Hf4Ti2TlPbB10 in P3m1 | a learned potential, on slabs that it relaxed and DFT didn't | ⟨γ⟩_Wulff (MLIP-relaxed slabs, not DFT-relaxed): 1.20 J/m2 | relative area of the predominant {hkl} family on the equilibrium crystal shape (ECS), from MLIP-optimized slabs without DFT reoptimization: 71 % | equilibrium crystal shape (ECS) flatness (slabs relaxed by ML potential, not DFT): 4.78 | elongation of the Wulff polyhedron based on surface slabs relaxed by a machine-learned force field instead of DFT: 1 | Wulff shape sphericity (MLIP-relaxed slabs, no DFT relaxation): 0.63
tetragonal WPt4 in I4/m | a learned potential, on slabs that it relaxed and DFT didn't | ⟨γ⟩_Wulff (MLIP-relaxed slabs, not DFT-relaxed): 2.74 J/m2 | relative area of the predominant {hkl} family on the equilibrium crystal shape (ECS), from MLIP-optimized slabs without DFT reoptimization: 64 % | equilibrium crystal shape (ECS) flatness (slabs relaxed by ML potential, not DFT): 1 | elongation of the Wulff polyhedron based on surface slabs relaxed by a machine-learned force field instead of DFT: 1.02 | Wulff shape sphericity (MLIP-relaxed slabs, no DFT relaxation): 0.93